Computed values

Zn2CaSrF8 in I-4, T/K = 300 by DFT-r2SCAN -> lattice thermal conductivity along the a axis within a single 100 nm grain 1.6 W/(m K), phonon thermal conductivity in the b direction inside one 100 nm grain 1.6 W/(m K), lattice thermal conductivity κL of an individual 100 nm crystallite along the c axis 1.2 W/(m K)
PrB3O6 in C2/c, at 600 K by DFT-r2SCAN -> lattice thermal conductivity along the a axis within a single 100 nm grain 4.2 W/(m K), phonon thermal conductivity in the b direction inside one 100 nm grain 1.9 W/(m K), lattice thermal conductivity κL of an individual 100 nm crystallite along the c axis 1.8 W/(m K)
AlSiP in R3m, at 300 K by DFT-r2SCAN -> lattice thermal conductivity along the a axis within a single 100 nm grain 33 W/(m K), phonon thermal conductivity in the b direction inside one 100 nm grain 33 W/(m K), lattice thermal conductivity κL of an individual 100 nm crystallite along the c axis 23 W/(m K)
NpAgCsS3 in Cmcm, T/K = 300 by r2SCAN+rVV10 -> lattice thermal conductivity along the a axis within a single 100 nm grain 2.9 W/(m K), phonon thermal conductivity in the b direction inside one 100 nm grain 0.74 W/(m K), lattice thermal conductivity κL of an individual 100 nm crystallite along the c axis 2.0 W/(m K)
orthorhombic As2O5, T/K = 300 by DFT-r2SCAN -> lattice thermal conductivity along the a axis within a single 100 nm grain 6.4 W/(m K), phonon thermal conductivity in the b direction inside one 100 nm grain 1.9 W/(m K), lattice thermal conductivity κL of an individual 100 nm crystallite along the c axis 2.2 W/(m K)
TiLaSbO6 in P312, T/K = 300 by DFT-r2SCAN -> lattice thermal conductivity along the a axis within a single 100 nm grain 4.1 W/(m K), phonon thermal conductivity in the b direction inside one 100 nm grain 4.1 W/(m K), lattice thermal conductivity κL of an individual 100 nm crystallite along the c axis 3.3 W/(m K)
Zn2SiTe4 in I-42m, at 300 K by r2SCAN+rVV10 -> lattice thermal conductivity along the a axis within a single 100 nm grain 2.4 W/(m K), phonon thermal conductivity in the b direction inside one 100 nm grain 2.4 W/(m K), lattice thermal conductivity κL of an individual 100 nm crystallite along the c axis 3.6 W/(m K)
ordered MgTe0.5S0.5 in R3m, T/K = 600 by r2SCAN+rVV10 -> lattice thermal conductivity along the a axis within a single 100 nm grain 4.2 W/(m K), phonon thermal conductivity in the b direction inside one 100 nm grain 4.2 W/(m K), lattice thermal conductivity κL of an individual 100 nm crystallite along the c axis 2.3 W/(m K)
Sr6InCr(BO3)6 in R-3, at 600 K by r2SCAN+U -> lattice thermal conductivity along the a axis within a single 100 nm grain 1.3 W/(m K), phonon thermal conductivity in the b direction inside one 100 nm grain 1.3 W/(m K), lattice thermal conductivity κL of an individual 100 nm crystallite along the c axis 1.6 W/(m K)
PtSrO3 in Cmcm, T/K = 300 by DFT-r2SCAN -> lattice thermal conductivity along the a axis within a single 100 nm grain 31 W/(m K), phonon thermal conductivity in the b direction inside one 100 nm grain 6.7 W/(m K), lattice thermal conductivity κL of an individual 100 nm crystallite along the c axis 13 W/(m K)
AgSiBO4 in I-4, at 300 K by DFT-r2SCAN -> lattice thermal conductivity along the a axis within a single 100 nm grain 6.1 W/(m K), phonon thermal conductivity in the b direction inside one 100 nm grain 6.1 W/(m K), lattice thermal conductivity κL of an individual 100 nm crystallite along the c axis 4.7 W/(m K)
Mg2Te3O8 in C2/c, T/K = 300 by DFT-r2SCAN -> lattice thermal conductivity along the a axis within a single 100 nm grain 2.6 W/(m K), phonon thermal conductivity in the b direction inside one 100 nm grain 2.0 W/(m K), lattice thermal conductivity κL of an individual 100 nm crystallite along the c axis 2.7 W/(m K)
åkermanite-type CoSr2Si2O7, T/K = 300 by r2SCAN+U -> lattice thermal conductivity along the a axis within a single 100 nm grain 1.7 W/(m K), phonon thermal conductivity in the b direction inside one 100 nm grain 1.7 W/(m K), lattice thermal conductivity κL of an individual 100 nm crystallite along the c axis 1.5 W/(m K)
NaKTe in Pnma, T/K = 300 by r2SCAN+rVV10 -> lattice thermal conductivity along the a axis within a single 100 nm grain 0.86 W/(m K), phonon thermal conductivity in the b direction inside one 100 nm grain 1.2 W/(m K), lattice thermal conductivity κL of an individual 100 nm crystallite along the c axis 0.99 W/(m K)
NiBiSr2O6 in I4/m, T/K = 300 by r2SCAN+U -> lattice thermal conductivity along the a axis within a single 100 nm grain 1.8 W/(m K), phonon thermal conductivity in the b direction inside one 100 nm grain 1.8 W/(m K), lattice thermal conductivity κL of an individual 100 nm crystallite along the c axis 2.2 W/(m K)
BaMn3(P2O7)2 in P21/c, at 300 K by r2SCAN+U -> lattice thermal conductivity along the a axis within a single 100 nm grain 1.8 W/(m K), phonon thermal conductivity in the b direction inside one 100 nm grain 1.5 W/(m K), lattice thermal conductivity κL of an individual 100 nm crystallite along the c axis 1.8 W/(m K)